When tetragonal Ga₅RhZr (P4/mmm, no. 123) is calculated with r²SCAN, the N_4d(E_F) of Zr in states/(eV·Zr atom) is 0.59, the N_4d(E_F) of Rh in states/(eV·Rh atom) is 0.27, the N_4s(E_F) of Ga in states/(eV·Ga atom) is 0.062 and the N_4p(E_F) of Ga in states/(eV·Ga atom) is 0.18.

We ran r²SCAN on trigonal Al₂CaSi₂Sr (P-3m1, no. 164) and found that its N_4d(E_F) of Sr in states/(eV·Sr atom) is 0.60, its N_3d(E_F) of Ca in states/(eV·Ca atom) is 0.49, its N_3p(E_F) of Al in states/(eV·Al atom) is 0.28 and its N_3p(E_F) of Si in states/(eV·Si atom) is 0.15.

When tetragonal AlNbV₂ (P4/mmm, no. 123) is calculated with r²SCAN, the N_4d(E_F) of Nb in states/(eV·Nb atom) is 0.36, the N_3d(E_F) of V in states/(eV·V atom) is 0.21 and the N_3p(E_F) of Al in states/(eV·Al atom) is 0.020.

We ran r²SCAN on tetragonal BiMgPd₅ (P4/mmm, no. 123) and found that its N_4d(E_F) of Pd in states/(eV·Pd atom) is 0.31, its N_6s(E_F) of Bi in states/(eV·Bi atom) is 0.040 and its N_6p(E_F) of Bi in states/(eV·Bi atom) is 0.37.

When Hf2Pt4Zn3 (C2/m) is calculated with r²SCAN, the N_5d(E_F) of Hf in states/(eV·Hf atom) is 0.48, the N_5d(E_F) of Pt in states/(eV·Pt atom) is 0.14 and the N_3d(E_F) of Zn in states/(eV·Zn atom) is 0.008.

When monoclinic Au₃PtSn₆ (P2₁/c, no. 14) is calculated with r²SCAN, the N_5d(E_F) of Pt in states/(eV·Pt atom) is 0.17, the N_5d(E_F) of Au in states/(eV·Au atom) is 0.079, the N_5s(E_F) of Sn in states/(eV·Sn atom) is 0.065 and the N_5p(E_F) of Sn in states/(eV·Sn atom) is 0.38.

When rhombohedral AgLaO₃ (R-3c, no. 167) is calculated with r²SCAN, the N_4d(E_F) of Ag in states/(eV·Ag atom) is 0.28, the N_5d(E_F) of La in states/(eV·La atom) is 0.018, the N_4f(E_F) of La in states/(eV·La atom) is 0.008 and the N_2p(E_F) of O in states/(eV·O atom) is 0.15.

We ran r²SCAN on tetragonal Ge₂RuSc₂ (P4/mbm, no. 127) and found that its N_3d(E_F) of Sc in states/(eV·Sc atom) is 0.48, its N_4d(E_F) of Ru in states/(eV·Ru atom) is 0.73, its N_4s(E_F) of Ge in states/(eV·Ge atom) is 0.006 and its N_4p(E_F) of Ge in states/(eV·Ge atom) is 0.10.

We ran r²SCAN on hexagonal Ga₂MnTi₆ (P-62m, no. 189) and found that its N_3d(E_F) of Ti in states/(eV·Ti atom) is 1.05, its N_3d(E_F) of Mn in states/(eV·Mn atom) is 0.54, its N_4s(E_F) of Ga in states/(eV·Ga atom) is 0.016 and its N_4p(E_F) of Ga in states/(eV·Ga atom) is 0.29.

When tetragonal Cu₄FePd₁₅ (P4/mmm, no. 123) is calculated with r²SCAN, the N_3d(E_F) of Fe in states/(eV·Fe atom) is 0.71, the N_4d(E_F) of Pd in states/(eV·Pd atom) is 1.07 and the N_3d(E_F) of Cu in states/(eV·Cu atom) is 0.17.

When cubic Au₃Y (Pm-3n, no. 223) is calculated with r²SCAN, the N_4d(E_F) of Y in states/(eV·Y atom) is 0.090 and the N_5d(E_F) of Au in states/(eV·Au atom) is 0.023.

When orthorhombic Al₂CuGaIr₂Ti₃ (Amm2, no. 38) is calculated with r²SCAN, the N_3d(E_F) of Ti in states/(eV·Ti atom) is 0.53, the N_5d(E_F) of Ir in states/(eV·Ir atom) is 0.19, the N_3d(E_F) of Cu in states/(eV·Cu atom) is 0.067, the N_4s(E_F) of Ga in states/(eV·Ga atom) is 0.042, the N_4p(E_F) of Ga in states/(eV·Ga atom) is 0.081 and the N_3p(E_F) of Al in states/(eV·Al atom) is 0.072.